Computed values

CaO2 [I41/acd] was studied in r2SCAN meta-GGA, where its volume of the unit cell (48 atoms) equals 606.2 Å³.

Within DFT (PBE), ordered In0.5Al0.5F2 [P3221] is found to have a volume of the unit cell of 443.3 Å³ and a number of atoms in the cell of 18.

CuIn2 [R3m] was studied in DFT (PBE), where its volume of the unit cell (hexagonal axes) equals 193.7 Å³ and its number of formula units Z equals 3.

HfZr2Pt4Ge2Si2 [Immm] was studied in DFT (PBEsol), where its volume of the unit cell (Z = 2) equals 359.7 Å³ and its volume per atom equals 16.35 Å³.

LaBe [Pm-3m] was studied in DFT (PBEsol), where its volume of the unit cell equals 44.84 Å³ and its number of atoms in the cell equals 2.

WCu2Ni [P4/mmm] was studied in PET-OMat-S (machine-learned potential), where its volume of the unit cell equals 51.27 Å³ and its number of atoms in the cell equals 4.

Within r2SCAN meta-GGA, HfZrTi2O8 [Pmmm] is found to have a volume of the unit cell (12 atoms) of 139.2 Å³.

V3Se4 [C2/m] was studied in DFT (PBEsol), where its volume of the unit cell (14 atoms) equals 240.1 Å³.

AgLiCdSiS4 [I-4] was studied in PET-OMAD-S+D3(BJ) (machine-learned potential), where its volume of the unit cell equals 320.0 Å³ and its number of atoms in the cell equals 16.

Within r2SCAN meta-GGA, Na2U2ZrS6 [C2/m] is found to have a volume of the unit cell of 541.2 Å³ and a number of atoms in the cell of 22.

TaW [Cmmm] was studied in DFT (PBE), where its volume of the unit cell (4 atoms) equals 68.09 Å³ and its volume per atom equals 17.02 Å³.

GaAl5O9 [C2/m] was studied in r2SCAN meta-GGA, where its volume of the unit cell equals 571.2 Å³, its number of atoms in the cell equals 60 and its volume per atom equals 9.520 Å³.

Within r2SCAN meta-GGA, RbGaPH [P63mc] is found to have a volume of the unit cell of 171.8 Å³ and a number of atoms in the cell of 8.

LiNbCl3 [R3c] was studied in r2SCAN meta-GGA, where its volume of the unit cell (hexagonal axes) equals 626.1 Å³ and its number of formula units Z equals 6.

SiPN3 [Cc] was studied in HSE06 hybrid DFT, where its volume of the unit cell equals 224.4 Å³ and its number of atoms in the cell equals 20.

Within PET-OMat-S (machine-learned potential), CaWO4 [R-3m] is found to have a volume of the unit cell (hexagonal axes, 18 atoms) of 211.5 Å³.

Sr5V6O18 [Cmmm] was studied in r2SCAN meta-GGA, where its volume of the unit cell (58 atoms) equals 660.6 Å³ and its volume per atom equals 11.39 Å³.

Sr2TeBr2 [R-3m] was studied in MACE-MPA-0+D3(BJ) (machine-learned potential), where its volume of the unit cell (hexagonal axes) equals 545.5 Å³, its number of atoms in the cell equals 15 and its volume per atom equals 36.37 Å³.

Within PET-OMat-S (machine-learned potential), Ta4AlGe [I422] is found to have a volume of the unit cell of 205.4 Å³, a number of atoms in the cell of 12 and a volume per atom of 17.12 Å³.

Within DFT (PBEsol), CaHgC4N4S4 [I-4] is found to have a volume of the unit cell (28 atoms) of 573.2 Å³.

Within r²SCANh, δ-UO3 is found to have a volume of the unit cell (Z = 1) of 70.04 Å³.

Within DFT (PBEsol), HfCo3B2 [P6/mmm] is found to have a volume of the unit cell of 59.58 Å³ and a number of formula units Z of 1.

Tl2SnF2BrCl3 [C2] was studied in r²SCAN+rVV10, where its volume of the unit cell (18 atoms) equals 449.6 Å³.

Within r2SCAN meta-GGA, Al6AsP5 [Cm] is found to have a volume of the unit cell of 500.6 Å³, a number of atoms in the cell of 24 and a volume per atom of 20.86 Å³.